Simulation summary

| formula | symmetry | system | method | remark | result |
|---|---|---|---|---|---|
| Fe2Bi3ScO9 | C2/m | - | PBEsol | - | near-Fermi-level density of states (DOS, window half-width ≈ 0.4 eV) 0.441 states/eV per atom; spin polarization ratio near the Fermi energy -47.86 %; max. atomic spin moment ms 2.442 Bohr magnetons |
| Bi2Cd | I4_122 | - | PBEsol | doubtful | near-Fermi-level density of states (DOS, window half-width ≈ 0.4 eV) 0.259 states/eV per atom |
| Sc2ZrPdPt2 | C2/c | +1% biaxial strain in the (001) plane | LDA | - | near-Fermi-level density of states (DOS, window half-width ≈ 0.4 eV) 0.548 states/eV per atom |
| Nb4O5 | P42/nmc | Sb substituting for Nb, 1 in 16 | r2SCAN | doubtful: a missing or small moment may come from starting with too little spin, or none | near-Fermi-level density of states (DOS, window half-width ≈ 0.4 eV) 0.312 states/eV per atom |
| Fe8Nb3Zr | R3m | Hf dopant on a Zr site (Hf_Zr), 1 in every 4 substituted | r2SCAN | - | near-Fermi-level density of states (DOS, window half-width ≈ 0.4 eV) 0.842 states/eV per atom; spin polarization ratio near the Fermi energy 24.48 %; net spin magnetisation per cell 66.94 Bohr magnetons; max. atomic spin moment ms 2.560 Bohr magnetons |
| Sc4SbBi3 | P2/c | - | PBEsol | - | near-Fermi-level density of states (DOS, window half-width ≈ 0.4 eV) 0.222 states/eV per atom |
| Cu2MgSrSi2 | P-3m1 | neutral H at an interstitial site (H_i), supercell of 24 atoms | LDA | - | near-Fermi-level density of states (DOS, window half-width ≈ 0.4 eV) 0.362 states/eV per atom |
| Pd9CrTa2 | P4/mmm | - | r2SCAN | - | near-Fermi-level density of states (DOS, window half-width ≈ 0.4 eV) 0.401 states/eV per atom; spin polarization ratio near the Fermi energy 43.16 %; max. atomic spin moment ms 3.840 Bohr magnetons |
| AuBa2 | I4/mmm | neutral Ba self-interstitial (Ba_i), supercell of 27 atoms | HSE06 | - | near-Fermi-level density of states (DOS, window half-width ≈ 0.4 eV) 0.777 states/eV per atom |
| RuCo | P-3m1 | using the CoFe cell parameters | PBEsol | - | near-Fermi-level density of states (DOS, window half-width ≈ 0.4 eV) 1.504 states/eV per atom; spin polarization ratio near the Fermi energy -29.51 %; max. atomic spin moment ms 1.026 Bohr magnetons |
| HfAuIn | P-6m2 | Al substituting for In, 1 in 12 | PBEsol | doubtful | near-Fermi-level density of states (DOS, window half-width ≈ 0.4 eV) 0.475 states/eV per atom |
| Al2AgCuMg2 | C2/m | - | optB86b-vdW | - | near-Fermi-level density of states (DOS, window half-width ≈ 0.4 eV) 0.273 states/eV per atom |
| Hf3Te2 | I4/mmm | Ti dopant on a Hf site (Ti_Hf) (10-fold site), dopant: Ti, 3.7% | LDA | - | near-Fermi-level density of states (DOS, window half-width ≈ 0.4 eV) 0.634 states/eV per atom |
| Co6Ru2FeLa3 | C2/m | - | r²SCAN-L | - | near-Fermi-level density of states (DOS, window half-width ≈ 0.4 eV) 0.948 states/eV per atom; spin polarization ratio near the Fermi energy -37.43 %; max. atomic spin moment ms 2.468 Bohr magnetons |
| Zn3LaSi | Fmm2 | - | r2SCAN | - | near-Fermi-level density of states (DOS, window half-width ≈ 0.4 eV) 0.273 states/eV per atom |
| SrPd2Pt2Ag | Imm2 | - | HISS | - | near-Fermi-level density of states (DOS, window half-width ≈ 0.4 eV) 0.391 states/eV per atom; arithmetic mean of the Voigt and Reuss shear moduli 42.54 GPa; polycrystalline Young's modulus (Hill) 114.3 GPa; maximum zone-centre vibrational frequency of the computational cell 244.1 1/cm; formation energy referenced to the F-43m phases of SrPd4Ag and SrPt4Ag 7.581 meV/atom; ν_VRH 0.343 |
| Sc2HfN2 | Immm | - | HSE06 | - | near-Fermi-level density of states (DOS, window half-width ≈ 0.4 eV) 0.375 states/eV per atom; maximum zone-centre vibrational frequency of the computational cell 551.3 1/cm |
| SrMg2YAu4 | R-3m | neutral Au-on-Mg antisite, 32-atom cell | HSE06 | - | near-Fermi-level density of states (DOS, window half-width ≈ 0.4 eV) 0.410 states/eV per atom |
| MoNbS4 | R3m | m/n superlattice, m = 2, n = 2 | GFN1-xTB (tight binding) | - | near-Fermi-level density of states (DOS, window half-width ≈ 0.4 eV) 0.461 states/eV per atom |
| Co2Ti5 | C2/c | at 15 gigapascals | PBEsol | doubtful: the average over energy may be far from the value at the Fermi level itself, and can even change the other way | near-Fermi-level density of states (DOS, window half-width ≈ 0.4 eV) 1.075 states/eV per atom |
| In7Rh4Y3 | P-1 | - | HSE12 | - | near-Fermi-level density of states (DOS, window half-width ≈ 0.4 eV) 0.403 states/eV per atom |
| Ta2WCo9 | R3m | - | revTPSS | - | near-Fermi-level density of states (DOS, window half-width ≈ 0.4 eV) 0.887 states/eV per atom |
| Al2Zn2Ti2Hf | C2/m | (001) in-plane biaxial strain of +2.25% | PBEsol | - | near-Fermi-level density of states (DOS, window half-width ≈ 0.4 eV) 0.767 states/eV per atom; strain energy 10.64 meV/atom; mean in-plane stress σ∥ (positive = tensile) 4.663 GPa |
| Nb3Ta5C2N2 | P3m1 | - | optB88-vdW | - | near-Fermi-level density of states (DOS, window half-width ≈ 0.4 eV) 0.386 states/eV per atom |
| Ni7PdGe4 | P-3m1 | - | r2SCAN | - | near-Fermi-level density of states (DOS, window half-width ≈ 0.4 eV) 0.517 states/eV per atom |
| Pb5InCu4Ti6 | Amm2 | - | r²SCAN+rVV10 | - | near-Fermi-level density of states (DOS, window half-width ≈ 0.4 eV) 0.721 states/eV per atom |
| RuTi2 | I4/mmm | vanadium dopant on a Ti site, 1 in every 18 substituted | LDA | - | near-Fermi-level density of states (DOS, window half-width ≈ 0.4 eV) 0.957 states/eV per atom |
| FeCN2 | R-3m | using the MnCN2 cell parameters | r²SCAN+rVV10 | doubtful: the run may have ended in a false, metastable or unconverged electronic or spin state | near-Fermi-level density of states (DOS, window half-width ≈ 0.4 eV) 0.490 states/eV per atom |
| IrMg2Ca | Cmcm | - | optB88-vdW | - | near-Fermi-level density of states (DOS, window half-width ≈ 0.4 eV) 0.425 states/eV per atom |
| Ni17Nb | P-6m2 | widely separated impurity pair | OFR2 | - | near-Fermi-level density of states (DOS, window half-width ≈ 0.4 eV) 1.472 states/eV per atom; spin polarization ratio near the Fermi energy -52.51 %; net spin magnetisation per cell 14.24 Bohr magnetons; max. atomic spin moment ms 0.608 Bohr magnetons |
| Ta2WN3 | P3 | -4.5% biaxial strain in the (0001) plane | r2SCAN | - | near-Fermi-level density of states (DOS, window half-width ≈ 0.4 eV) 0.370 states/eV per atom; strain energy 97.60 meV/atom; mean in-plane stress σ∥ (positive = tensile) -31.42 GPa |
| AgMo7 | P4/mmm | neutral vacant Ag site (Va_Ag), supercell of 32 atoms | r2SCAN | - | near-Fermi-level density of states (DOS, window half-width ≈ 0.4 eV) 0.825 states/eV per atom |